First-principles data

With r2SCAN+U, we obtain for TbFe3(BO3)4 [P3121] a hole mass (in the ab plane) of 4.0 m_e and a hole mass (along c) of 5.7 m_e. Calculations on SrGe2P2 [R-3m] (+0.75% uniaxial strain along [0001]) with rev-vdW-DF2 yield a density of states within about 0.2 eV of the Fermi level of 0.051 states/eV per atom, an energy relative to the unstrained cell of 0.199 meV/atom and a uniaxial stress, positive in tension of 0.455 GPa.